Compound	Space group	Method	Result
Sc3HfIr8Al4	Pm-3m	r²SCAN	mean linear thermal expansion at 300 K in the full quasi-harmonic approximation by r2SCAN 7.8 10⁻⁶/K; share of the positive part of the expansion at 300 K that modes with a negative Grüneisen parameter cancel, by r2SCAN 0.00 %; thermal stress on silicon for each kelvin (from the expansion by r2SCAN) 1.10 MPa/K
BeGa2O4	R-3	r²SCAN	mean linear thermal expansion at 300 K in the full quasi-harmonic approximation by r2SCAN 1.5 10⁻⁶/K; share of the positive part of the expansion at 300 K that modes with a negative Grüneisen parameter cancel, by r2SCAN 48 %